Calculated properties

## tetragonal KInTe2 (211)/tetragonal SnO2 (101)
r2SCAN+rVV10 with HSE06 band edges results
valence band discontinuity ΔEv (positive if higher in KInTe2): 2.45 eV
conduction band discontinuity ΔEc (positive if higher in KInTe2): 1.20 eV